Computed values

formula & symmetry & functional & remark & result \\
\hline
intermetallic Ti$_4$Mn$_3$Ir & Pmmm & SevenNet-0 (machine-learned potential) & - & unit cell volume (Z = 1) 109.5 Å³ \\
RbAc$_2$GaSb$_2$O$_{10}$ & P4/mmm & DFT-HSE06 & - & unit cell volume 233.9 Å³; number of formula units Z 1; volume per atom 14.62 Å³ \\
ZrUS$_2$Se$_2$ & Pmn2$_1$ & DFT-PBEsol & - & unit cell volume (12 atoms) 234.4 Å³; volume per atom 19.53 Å³ \\
TiMoS$_2$Se$_2$ & P$\bar{6}$m2 & GFN1-xTB (tight binding) & - & unit cell volume (6 atoms) 111.3 Å³ \\
RbNa2Bi & Fm-3m & DFT (LDA) & - & unit cell volume 477.1 Å³; number of formula units Z 4 \\
HfSiTe4 & Cmc21 & rev-vdW-DF2 & - & unit cell volume (24 atoms) 687.1 Å³ \\
WVO4 & Cmmm & MACE-MPA-0 (machine-learned potential) & doubtful: it relaxed to a cell whose proportions differ from the given one's by over 8% & unit cell volume (12 atoms) 138.6 Å³; volume per atom 11.55 Å³ \\
intermetallic TaVIr$_{10}$ & Imm2 & DFT-r2SCAN & - & unit cell volume (24 atoms) 346.0 Å³; volume per atom 14.42 Å³ \\
HfZr$_2$TiO$_8$ (hafnium zirconium titanium oxide) & C222 & SevenNet-0 (machine-learned potential) & - & unit cell volume 335.1 Å³; number of formula units Z 2; volume per atom 13.96 Å³ \\
MgHN & Ama2 & DFT-PBEsol & - & unit cell volume (12 atoms) 114.1 Å³ \\
Ca$_2$CuGe$_2$ (calcium copper germanide) & C2/m & DFT-r2SCAN & - & unit cell volume (Z = 4) 424.0 Å³ \\
SrBi$_2$O$_6$ (strontium bismuth oxide) & P$\bar{3}$1m & DFT-r2SCAN & - & unit cell volume (9 atoms) 144.4 Å³ \\
ordered ZnS$_{0.5}$Se$_{0.5}$ & P3m1 & DFT-PBE & - & unit cell volume (4 atoms) 87.77 Å³ \\
C6H6S6 & P21/c & rVV10 & - & unit cell volume 479.3 Å³; number of atoms in the cell 36; volume per atom 13.31 Å³ \\
intermetallic Ti$_6$RhPd & Pm$\bar{3}$ & DFT-r2SCAN & - & unit cell volume 126.6 Å³; number of atoms in the cell 8 \\
hR24-WB3 & R-3m & PET-OMAD-S (machine-learned potential) & - & unit cell volume (hexagonal axes) 218.7 Å³; number of formula units Z 6 \\
ZnScInSe3 & Cmcm & r2SCAN+rVV10 & - & unit cell volume 578.4 Å³; number of formula units Z 4 \\
Fe$_2$MnNi$_3$B$_6$ (iron manganese nickel boride) & Amm2 & DFT-PBEsol & - & unit cell volume (Z = 2) 186.8 Å³; volume per atom 7.784 Å³ \\
Tl$_2$ClI & R$\bar{3}$m & MACE-MPA-0 (machine-learned potential) & - & unit cell volume (hexagonal axes) 476.8 Å³; number of formula units Z 3; volume per atom 39.73 Å³ \\
Li3GdAs2 & P-3m1 & PBE0 & - & unit cell volume 105.7 Å³; number of atoms in the cell 6 \\
Y$_2$PTe & P6$_3$/mmc & PET-OMat-S (machine-learned potential) & - & unit cell volume 207.3 Å³; number of formula units Z 2; volume per atom 25.91 Å³ \\
Ac3AuSiSe7 & P63 & r2SCAN+rVV10 & - & unit cell volume 661.9 Å³; number of formula units Z 2 \\
BaO (barium oxide) & P4$_2$/mnm & DFT-HSE06 & - & unit cell volume (Z = 4) 217.0 Å³ \\
Ti2Ag4Ni2B & I4/mmm & DFT-HSE06 & - & unit cell volume 274.7 Å³; number of formula units Z 2 \\
NbWSe$_4$ (niobium tungsten selenide) & Cm & BEEF-vdW & - & unit cell volume (12 atoms) 271.3 Å³ \\
Si$_5$Ge$_2$Sn$_3$ & R3m & GFN1-xTB (tight binding) & - & unit cell volume (hexagonal axes) 762.4 Å³; number of formula units Z 3; volume per atom 25.41 Å³ \\
Mo3Rh & Pm-3n & DFT (LDA) & - & unit cell volume 117.2 Å³; number of atoms in the cell 8; volume per atom 14.65 Å³ \\
Rb$_4$Cu$_2$Cd$_5$S$_8$ (rubidium copper cadmium sulfide) & P$\bar{4}$2m & DFT-r2SCAN & - & unit cell volume (19 atoms) 484.5 Å³ \\
intermetallic Ta$_2$RuPt & P4/mmm & DFT-r2SCAN & - & unit cell volume (Z = 1) 63.64 Å³ \\
PN$_3$S$_2$Cl$_4$ & P2$_1$/m & r2SCAN+D4 & - & unit cell volume 421.2 Å³; number of formula units Z 2; volume per atom 21.06 Å³ \\
HfPo & Fm-3m & r2SCAN+SOC & - & unit cell volume 216.9 Å³; number of formula units Z 4 \\
Fe2CoNi & P4/mmm & MEAM (force field) & doubtful: it relaxed to a cell whose proportions differ from the given one's by over 8% & unit cell volume (4 atoms) 45.59 Å³ \\